* tetragonal W-Mo compound WMo2 in I4/mmm, No. 139: PET-OMAD-S (machine-learned potential) minimum optical phonon frequency ω_min at the Γ point (imaginary modes negative) 155.6 cm-1, average linear thermal expansion coefficient at 300 K 5.338 10⁻⁶/K, basal-plane linear expansion coefficient α_⊥ at 300 K 5.274 10⁻⁶/K, linear thermal expansivity along c at 300 K 5.464 10⁻⁶/K, Gruneisen gamma at 300 K 1.737, constant-pressure heat capacity at 300 K 70.71 J/(mol K)